Simulation summary

Na2PdH4 [I4/mmm], electron carriers by r²SCAN + spin-orbit coupling -> S at carrier concentration 1e+18 cm⁻³ and T = 600 K -558 μV/K, S at carrier concentration 1e+19 cm⁻³ and T = 600 K -362 μV/K, S at carrier concentration 1e+20 cm⁻³ and T = 600 K -182 μV/K, S at carrier concentration 1e+21 cm⁻³ and T = 600 K -61 μV/K
TaSiAs [P4/nmm], electron carriers by r²SCAN + spin-orbit coupling (remark: The undoped crystal's own electrons and holes change the coefficient by 10 μV/K or more up to 10²¹ per cm³ at 300 K, up to 10²¹ at 600 K and up to 10²¹ at 900 K, and the second set's often at heavier doping and lower temperature too. Those values, of which some even have their sign reversed, hang on the overlap, and on giving electrons and holes the same relaxation time. r2SCAN can close a real gap. HSE06 gives these bands no gap) -> S at carrier concentration 1e+18 cm⁻³ and T = 600 K 0 μV/K, S at carrier concentration 1e+19 cm⁻³ and T = 600 K -1 μV/K, S at carrier concentration 1e+20 cm⁻³ and T = 600 K -2 μV/K, S at carrier concentration 1e+21 cm⁻³ and T = 600 K -18 μV/K
zircon-type yttrium orthoarsenate [I41/amd], hole transport by r²SCAN + spin-orbit coupling -> S at carrier concentration 1e+18 cm⁻³ and T = 600 K 832 μV/K, S at carrier concentration 1e+19 cm⁻³ and T = 600 K 634 μV/K, S at carrier concentration 1e+20 cm⁻³ and T = 600 K 436 μV/K, S at carrier concentration 1e+21 cm⁻³ and T = 600 K 246 μV/K
In4SeS5 [Pmmn], electron carriers by HSE06 + spin-orbit coupling -> S at carrier concentration 1e+18 cm⁻³ and T = 600 K -344 μV/K, S at carrier concentration 1e+19 cm⁻³ and T = 600 K -162 μV/K, S at carrier concentration 1e+20 cm⁻³ and T = 600 K -51 μV/K
BaZn2P2 [I4/mmm], electron carriers by HSE06 + spin-orbit coupling -> S at carrier concentration 1e+18 cm⁻³ and T = 600 K -443 μV/K, S at carrier concentration 1e+19 cm⁻³ and T = 600 K -264 μV/K, S at carrier concentration 1e+20 cm⁻³ and T = 600 K -101 μV/K
HT-clinoenstatite magnesium metasilicate, hole transport by HSE06 + spin-orbit coupling -> S at carrier concentration 1e+18 cm⁻³ and T = 600 K 745 μV/K, S at carrier concentration 1e+19 cm⁻³ and T = 600 K 547 μV/K, S at carrier concentration 1e+20 cm⁻³ and T = 600 K 349 μV/K, S at carrier concentration 1e+21 cm⁻³ and T = 600 K 155 μV/K
ZnV2O6 [Pbcn], holes by r²SCAN + spin-orbit coupling -> S at carrier concentration 1e+18 cm⁻³ and T = 600 K 838 μV/K, S at carrier concentration 1e+19 cm⁻³ and T = 600 K 640 μV/K, S at carrier concentration 1e+20 cm⁻³ and T = 600 K 442 μV/K, S at carrier concentration 1e+21 cm⁻³ and T = 600 K 243 μV/K
MgAgAs-type ErPdSb, hole transport by DFT-HSE06 -> S at carrier concentration 1e+18 cm⁻³ and T = 600 K 255 μV/K, S at carrier concentration 1e+19 cm⁻³ and T = 600 K 295 μV/K, S at carrier concentration 1e+20 cm⁻³ and T = 600 K 129 μV/K
SmTiO3Cl [C2/m], electron carriers by r²SCAN + spin-orbit coupling (remark: The electrons are so heavy that they may hop rather than move in bands, which the calculation assumes) -> S at carrier concentration 1e+18 cm⁻³ and T = 600 K -781 μV/K, S at carrier concentration 1e+19 cm⁻³ and T = 600 K -583 μV/K, S at carrier concentration 1e+20 cm⁻³ and T = 600 K -384 μV/K, S at carrier concentration 1e+21 cm⁻³ and T = 600 K -182 μV/K
scandium oxysulphide (Sc2O2S) [P-3m1], hole transport by r²SCAN + spin-orbit coupling -> S at carrier concentration 1e+18 cm⁻³ and T = 600 K 680 μV/K, S at carrier concentration 1e+19 cm⁻³ and T = 600 K 482 μV/K, S at carrier concentration 1e+20 cm⁻³ and T = 600 K 286 μV/K, S at carrier concentration 1e+21 cm⁻³ and T = 600 K 103 μV/K
Y3In3HfSe8 [R-3m], hole transport by HSE06 + spin-orbit coupling -> S at carrier concentration 1e+18 cm⁻³ and T = 600 K 411 μV/K, S at carrier concentration 1e+19 cm⁻³ and T = 600 K 224 μV/K, S at carrier concentration 1e+20 cm⁻³ and T = 600 K 78 μV/K
CdIn4Sb4Se [R3m], electron carriers by HSE06 + spin-orbit coupling -> S at carrier concentration 1e+18 cm⁻³ and T = 600 K -121 μV/K, S at carrier concentration 1e+19 cm⁻³ and T = 600 K -77 μV/K
Bi4GeSe7 [P-3m1], holes by r²SCAN + spin-orbit coupling (remark: The undoped crystal's own electrons and holes change the coefficient by 10 μV/K or more up to 10¹⁸ per cm³ at 300 K, up to 10¹⁹ at 600 K and up to 10²⁰ at 900 K, and the second set's often at heavier doping and lower temperature too. Those values, of which some even have their sign reversed, hang on the gap, and on giving electrons and holes the same relaxation time. r2SCAN usually makes a gap too narrow. HSE06 gives these bands a gap of 0.23 eV) -> S at carrier concentration 1e+19 cm⁻³ and T = 600 K 215 μV/K, S at carrier concentration 1e+20 cm⁻³ and T = 600 K 225 μV/K, S at carrier concentration 1e+21 cm⁻³ and T = 600 K 88 μV/K
BiCuS [P1], electron carriers by r²SCAN + spin-orbit coupling (remark: The undoped crystal's own electrons and holes change the coefficient by 10 μV/K or more up to 10²⁰ per cm³ at 300 K, up to 10²¹ at 600 K and up to 10²¹ at 900 K, and the second set's often at heavier doping and lower temperature too. Those values, of which some even have their sign reversed, hang on the overlap, and on giving electrons and holes the same relaxation time. r2SCAN can close a real gap. HSE06 gives these bands no gap) -> S at carrier concentration 1e+18 cm⁻³ and T = 600 K 2 μV/K, S at carrier concentration 1e+19 cm⁻³ and T = 600 K 1 μV/K, S at carrier concentration 1e+20 cm⁻³ and T = 600 K -2 μV/K, S at carrier concentration 1e+21 cm⁻³ and T = 600 K -35 μV/K
BiIn3S6 [P21/m], holes by r²SCAN + spin-orbit coupling -> S at carrier concentration 1e+18 cm⁻³ and T = 600 K 674 μV/K, S at carrier concentration 1e+19 cm⁻³ and T = 600 K 476 μV/K, S at carrier concentration 1e+20 cm⁻³ and T = 600 K 279 μV/K
Zn2AlO2N [Cmc21], holes by r²SCAN + spin-orbit coupling -> S at carrier concentration 1e+18 cm⁻³ and T = 600 K 750 μV/K, S at carrier concentration 1e+19 cm⁻³ and T = 600 K 552 μV/K, S at carrier concentration 1e+20 cm⁻³ and T = 600 K 359 μV/K, S at carrier concentration 1e+21 cm⁻³ and T = 600 K 199 μV/K
Cu2CdSiSeS3 [Cm], electrons by HSE06 + spin-orbit coupling -> S at carrier concentration 1e+18 cm⁻³ and T = 600 K -385 μV/K, S at carrier concentration 1e+19 cm⁻³ and T = 600 K -197 μV/K, S at carrier concentration 1e+20 cm⁻³ and T = 600 K -65 μV/K
Ca2TiO4 [Fddd], electrons by r²SCAN + spin-orbit coupling -> S at carrier concentration 1e+18 cm⁻³ and T = 600 K -538 μV/K, S at carrier concentration 1e+19 cm⁻³ and T = 600 K -342 μV/K, S at carrier concentration 1e+20 cm⁻³ and T = 600 K -160 μV/K, S at carrier concentration 1e+21 cm⁻³ and T = 600 K -47 μV/K
alpha-hexacelsian (barium aluminum silicate), hole transport by HSE06 + spin-orbit coupling (remark: The holes are so heavy that they may hop rather than move in bands, which the calculation assumes) -> S at carrier concentration 1e+18 cm⁻³ and T = 600 K 858 μV/K, S at carrier concentration 1e+19 cm⁻³ and T = 600 K 660 μV/K, S at carrier concentration 1e+20 cm⁻³ and T = 600 K 462 μV/K, S at carrier concentration 1e+21 cm⁻³ and T = 600 K 264 μV/K
MgB2C2 [Pnnm], electron carriers by r²SCAN + spin-orbit coupling -> S at carrier concentration 1e+18 cm⁻³ and T = 600 K -674 μV/K, S at carrier concentration 1e+19 cm⁻³ and T = 600 K -476 μV/K, S at carrier concentration 1e+20 cm⁻³ and T = 600 K -284 μV/K, S at carrier concentration 1e+21 cm⁻³ and T = 600 K -132 μV/K
MgZnS2 [Pmc21], holes by HSE06 + spin-orbit coupling -> S at carrier concentration 1e+18 cm⁻³ and T = 600 K 717 μV/K, S at carrier concentration 1e+19 cm⁻³ and T = 600 K 519 μV/K, S at carrier concentration 1e+20 cm⁻³ and T = 600 K 325 μV/K, S at carrier concentration 1e+21 cm⁻³ and T = 600 K 149 μV/K
alpha-MoO3 [Pnma], holes by r²SCAN + spin-orbit coupling -> S at carrier concentration 1e+18 cm⁻³ and T = 600 K 740 μV/K, S at carrier concentration 1e+19 cm⁻³ and T = 600 K 542 μV/K, S at carrier concentration 1e+20 cm⁻³ and T = 600 K 344 μV/K, S at carrier concentration 1e+21 cm⁻³ and T = 600 K 153 μV/K
Zn2SnSiAs4 [I-42m], hole transport by r²SCAN + spin-orbit coupling (remark: The undoped crystal's own electrons and holes change the coefficient by 10 μV/K or more up to 10¹⁹ per cm³ at 600 K and up to 10¹⁹ at 900 K, and the second set's often at heavier doping and lower temperature too. Those values, of which some even have their sign reversed, hang on the gap, and on giving electrons and holes the same relaxation time. r2SCAN usually makes a gap too narrow. HSE06 gives these bands a gap of 0.69 eV) -> S at carrier concentration 1e+18 cm⁻³ and T = 600 K 34 μV/K, S at carrier concentration 1e+19 cm⁻³ and T = 600 K 336 μV/K, S at carrier concentration 1e+20 cm⁻³ and T = 600 K 189 μV/K, S at carrier concentration 1e+21 cm⁻³ and T = 600 K 82 μV/K
AgBiZnO4 [Imma], hole transport by HSE06 + spin-orbit coupling -> S at carrier concentration 1e+18 cm⁻³ and T = 600 K -256 μV/K, S at carrier concentration 1e+19 cm⁻³ and T = 600 K -122 μV/K, S at carrier concentration 1e+20 cm⁻³ and T = 600 K 394 μV/K, S at carrier concentration 1e+21 cm⁻³ and T = 600 K 233 μV/K
Sn7GeO16 [Immm], hole transport by r²SCAN + spin-orbit coupling -> S at carrier concentration 1e+18 cm⁻³ and T = 600 K 642 μV/K, S at carrier concentration 1e+19 cm⁻³ and T = 600 K 444 μV/K, S at carrier concentration 1e+20 cm⁻³ and T = 600 K 251 μV/K, S at carrier concentration 1e+21 cm⁻³ and T = 600 K 85 μV/K
Cu2HgO4 [I41/a], electron carriers by HSE06 + spin-orbit coupling -> S at carrier concentration 1e+18 cm⁻³ and T = 600 K -663 μV/K, S at carrier concentration 1e+19 cm⁻³ and T = 600 K -464 μV/K, S at carrier concentration 1e+20 cm⁻³ and T = 600 K -268 μV/K, S at carrier concentration 1e+21 cm⁻³ and T = 600 K -91 μV/K
Al2CS [P-4m2], holes by r²SCAN + spin-orbit coupling (remark: The undoped crystal's own electrons and holes change the coefficient by 10 μV/K or more up to 10¹⁸ per cm³ at 900 K, and the second set's often at heavier doping and lower temperature too. Those values hang on the gap, and on giving electrons and holes the same relaxation time. r2SCAN usually makes a gap too narrow. HSE06 gives these bands a gap of 1.18 eV) -> S at carrier concentration 1e+18 cm⁻³ and T = 600 K 642 μV/K, S at carrier concentration 1e+19 cm⁻³ and T = 600 K 448 μV/K, S at carrier concentration 1e+20 cm⁻³ and T = 600 K 279 μV/K, S at carrier concentration 1e+21 cm⁻³ and T = 600 K 180 μV/K
Sr(AsF6)F [P-1], electron carriers by r²SCAN + spin-orbit coupling -> S at carrier concentration 1e+18 cm⁻³ and T = 600 K -584 μV/K, S at carrier concentration 1e+19 cm⁻³ and T = 600 K -387 μV/K, S at carrier concentration 1e+20 cm⁻³ and T = 600 K -198 μV/K, S at carrier concentration 1e+21 cm⁻³ and T = 600 K -59 μV/K
C20H12FeN8Pt [P-1], electron carriers by HSE06 + spin-orbit coupling (remark: The electrons are so heavy that they may hop rather than move in bands, which the calculation assumes) -> S at carrier concentration 1e+18 cm⁻³ and T = 600 K -736 μV/K, S at carrier concentration 1e+19 cm⁻³ and T = 600 K -537 μV/K, S at carrier concentration 1e+20 cm⁻³ and T = 600 K -337 μV/K, S at carrier concentration 1e+21 cm⁻³ and T = 600 K -121 μV/K
InAsO3 [R3m], electrons by HSE06 + spin-orbit coupling -> S at carrier concentration 1e+18 cm⁻³ and T = 600 K -485 μV/K, S at carrier concentration 1e+19 cm⁻³ and T = 600 K -290 μV/K, S at carrier concentration 1e+20 cm⁻³ and T = 600 K -118 μV/K
Ga2Ge2O7 [P21/c], electron carriers by r²SCAN + spin-orbit coupling -> S at carrier concentration 1e+18 cm⁻³ and T = 600 K -435 μV/K, S at carrier concentration 1e+19 cm⁻³ and T = 600 K -242 μV/K, S at carrier concentration 1e+20 cm⁻³ and T = 600 K -87 μV/K
tungstic oxide (WO3) [P-421m], electron carriers by HSE06 + spin-orbit coupling -> S at carrier concentration 1e+18 cm⁻³ and T = 600 K -584 μV/K, S at carrier concentration 1e+19 cm⁻³ and T = 600 K -387 μV/K, S at carrier concentration 1e+20 cm⁻³ and T = 600 K -196 μV/K, S at carrier concentration 1e+21 cm⁻³ and T = 600 K -41 μV/K